DFT results

With DFT-r2SCAN, we obtain for Cu4Ag3Au2 (C2/m, monoclinic) a resistivity × MFP, worst axis of 10.2 ×10⁻¹⁶ Ω m².
Calculations on Li2In (Cmcm, orthorhombic) with DFT-r2SCAN yield a resistivity × MFP, worst axis of 23.6 ×10⁻¹⁶ Ω m².
Calculations on SrPd5As3 (Cmcm, orthorhombic) with DFT-r2SCAN yield a resistivity × MFP, worst axis of 42.0 ×10⁻¹⁶ Ω m².
Calculations on Mg6ZnIn2 (P-62m, hexagonal) with DFT-r2SCAN yield a resistivity × MFP, worst axis of 15.4 ×10⁻¹⁶ Ω m².
With DFT-r2SCAN, we obtain for YMg2Pt2 (I4/mmm, tetragonal) a resistivity × MFP, worst axis of 13.5 ×10⁻¹⁶ Ω m².
With DFT-r2SCAN, we obtain for La2AuIn8 (P4/mmm, tetragonal) a resistivity × MFP, worst axis of 27.3 ×10⁻¹⁶ Ω m².
Calculations on CaLa2PdPt2Sn3 (Amm2, orthorhombic) with DFT-r2SCAN yield a resistivity × MFP, worst axis of 44.7 ×10⁻¹⁶ Ω m².
Calculations on Fe2Co3Ni2 (C2/m, monoclinic) with DFT-r2SCAN yield a resistivity × MFP, worst axis of 10.8 ×10⁻¹⁶ Ω m² and a transport spin polarisation of 75 %.
With DFT-r2SCAN, we obtain for TaNbAl6 (P4/mmm, tetragonal) a resistivity × MFP, worst axis of 77.2 ×10⁻¹⁶ Ω m².
Calculations on Sr3ScHf2As6 (C2/m, monoclinic) with r2SCAN+rVV10 yield a resistivity × MFP, worst axis of 70.4 ×10⁻¹⁶ Ω m².
Calculations on Y8SnBi5 (I-4, tetragonal) with r2SCAN+rVV10 yield a resistivity × MFP, worst axis of 55.9 ×10⁻¹⁶ Ω m² and a transport spin polarisation of 100 %.
Calculations on CaLa4Al5 (P4/mmm) with DFT-r2SCAN yield a resistivity × MFP, worst axis of 38.4 ×10⁻¹⁶ Ω m².
With DFT-r2SCAN, we obtain for Ti2Fe3Sb2 (R3m, rhombohedral) a resistivity × MFP, worst axis of 137 ×10⁻¹⁶ Ω m².
Calculations on Mg12IrIn6 (R-3, rhombohedral) with DFT-r2SCAN yield a resistivity × MFP, worst axis of 22.1 ×10⁻¹⁶ Ω m².
Calculations on La2CoNi (P21/m, monoclinic) with DFT-r2SCAN yield a resistivity × MFP, worst axis of 86.6 ×10⁻¹⁶ Ω m².
With DFT-r2SCAN, we obtain for MnAu2Zn8 (Immm, orthorhombic) a resistivity × MFP, worst axis of 18.0 ×10⁻¹⁶ Ω m² and a transport spin polarisation of 41 %.
With DFT-r2SCAN, we obtain for SrPt6Ga4 (P-6m2, hexagonal) a resistivity × MFP, worst axis of 25.4 ×10⁻¹⁶ Ω m².
With DFT-r2SCAN, we obtain for YSc5Rh6 (Cmmm, orthorhombic) a resistivity × MFP, worst axis of 17.9 ×10⁻¹⁶ Ω m².
With DFT-r2SCAN, we obtain for Ti2Ir2PdCuAl2 (P-4m2, tetragonal) a resistivity × MFP, worst axis of 14.2 ×10⁻¹⁶ Ω m².
Calculations on Zr4Nb2Ge3C3 (C2/c, monoclinic) with DFT-r2SCAN yield a resistivity × MFP, worst axis of 29.0 ×10⁻¹⁶ Ω m².
Calculations on ThCr2Si2-type SrCo2P2 (I4/mmm) with DFT-r2SCAN yield a resistivity × MFP, worst axis of 30.2 ×10⁻¹⁶ Ω m² and a transport spin polarisation of 29 %.
Calculations on Zr4C2S (R-3m, rhombohedral) with DFT-r2SCAN yield a resistivity × MFP, worst axis of 139 ×10⁻¹⁶ Ω m² and a transport spin polarisation of 19 %.
Calculations on CdNp2F11 (Ibam, orthorhombic) with r2SCAN+U yield a resistivity × MFP, worst axis of 538 ×10⁻¹⁶ Ω m² and a transport spin polarisation of 100 %.
Calculations on TiTaN2 (P4/mmm, tetragonal) with DFT-r2SCAN yield a resistivity × MFP, worst axis of 5.05 ×10⁻¹⁶ Ω m².
With DFT-r2SCAN, we obtain for Y10Ge3Te3 (P-62m, hexagonal) a resistivity × MFP, worst axis of 41.4 ×10⁻¹⁶ Ω m² and a transport spin polarisation of 46 %.
Calculations on YIrSi (P21/c) with DFT-r2SCAN yield a resistivity × MFP, worst axis of 59.6 ×10⁻¹⁶ Ω m².
Calculations on Mg6Ga5N (R-3c, rhombohedral) with DFT-r2SCAN yield a resistivity × MFP, worst axis of 32.1 ×10⁻¹⁶ Ω m².
Calculations on Ru5Ir3 (Pmm2) with DFT-r2SCAN yield a resistivity × MFP, worst axis of 6.90 ×10⁻¹⁶ Ω m².
With DFT-r2SCAN, we obtain for SrTiIr2Al (I-4m2, tetragonal) a resistivity × MFP, worst axis of 22.7 ×10⁻¹⁶ Ω m².
With DFT-r2SCAN, we obtain for Ta3Mn (P4/mmm) a resistivity × MFP, worst axis of 13.1 ×10⁻¹⁶ Ω m².
With DFT-r2SCAN, we obtain for MnCoAl12 (Amm2) a resistivity × MFP, worst axis of 67.2 ×10⁻¹⁶ Ω m².
Calculations on GeIrS3 (P21/m, monoclinic) with r2SCAN+rVV10 yield a resistivity × MFP, worst axis of 66.1 ×10⁻¹⁶ Ω m².